DFT-r2SCAN gives MgIn2N2 in R-3m (at 600 K) a lattice thermal conductivity along the a axis of 4.5 W/mK, a κ_lat (b axis) of 4.5 W/mK and a lattice thermal conductivity along [001] of 4.2 W/mK.
mTASK predicts that Al3PAsSb in P3m1, No. 156 has a directional harmonic mean hole mass ⟨1/mh*⟩⁻¹ of 0.284 m_e.
r2SCAN+rVV10 shifted to the HSE06 gap gives Rb2Cu2HfTe4 in C222, No. 21 a n(0) of 2.56, a high-frequency dielectric constant of 6.53, a n at 589 nm of 2.87, an optical birefringence (λ → ∞) of 0.100, a birefringence at 589 nm of 0.151 and an energy at which direct absorption first reaches 1 per micrometre of 2.39 eV.
DFT-r2SCAN predicts that CaTi2IrO8 in Cmmm has an antiferromagnetic transition temperature of 252 K, a magnetic transition temperature from mean-field theory (MFT) of 430 K, a Curie-Weiss temperature θCW of -428 K, a bandwidth of spin-wave excitations of 103 meV, a speed of the fastest magnons of 51 km/s and a velocity of the slowest spin waves of 15 km/s.